Computed values

| compound | space group | method | calculated band gap [eV] |
|---|---|---|---|
| Zr2VPt | P4/mmm | r2SCAN meta-GGA | 0.00 |
| LaYBiSe | Cm | HSE06 hybrid DFT | 0.00 |